Simulation summary

Q: What does r2SCAN give for Sc5Pt4Mg (space group P4/mmm)?
A: The unit cell volume (Z = 1) is 186.1 Å³.

Task: estimate the PBE result for SnGe3 (tin germanide) (space group Cc, no. 9).
Answer: unit cell volume 402.1 Å³ and number of formula units Z 4

Task: estimate the r2SCAN+U result for Sr2PbMnO6 (space group P21/c).
Answer: cell volume 256.8 Å³ and number of formula units Z 2

Q: What does r2SCAN+rVV10 give for ScAl3N4 (scandium aluminum nitride) (space group P-43m, no. 215)?
A: The conventional cell volume is 90.70 Å³ and the number of formula units Z is 1.

Q: What does LDA give for Ta2Au intermetallic (space group Fmmm, no. 69)?
A: The unit cell volume (12 atoms) is 203.0 Å³.

Task: estimate the r2SCAN result for MnPt (space group P4/mmm).
Answer: unit cell volume 29.42 Å³ and number of atoms in the cell 2

Task: estimate the r2SCAN result for K2HgCl2F2 (space group Pbam, no. 55).
Answer: cell volume V 317.1 Å³ and number of atoms in the cell 14

Q: What does r2SCAN+SOC give for TiNbCu2Si4 (titanium niobium copper silicide) (space group P4mm, no. 99)?
A: The unit cell volume (Z = 1) is 110.2 Å³ and the volume per atom is 13.78 Å³.

Task: estimate the PBEsol result for Hf5MnSb2 (hafnium manganese antimonide) (space group I4/mcm, no. 140).
Answer: conventional cell volume 642.6 Å³ and number of formula units Z 4

Task: estimate the MACE-MPA-0 (machine-learned potential) result for CoNiGeSi (space group Pmc21, no. 26).
Answer: cell volume (Z = 2) 101.0 Å³ and volume per atom 12.63 Å³

Task: estimate the r2SCAN+rVV10 result for LaPdO3 (lanthanum palladium oxide) (space group Pnma, no. 62).
Answer: unit cell volume 257.6 Å³ and number of atoms in the cell 20

Q: What does CHGNet 0.3.0 (machine-learned potential) give for AlCu (space group P-1)?
A: The cell volume (Z = 5) is 140.0 Å³ and the volume per atom is 14.00 Å³.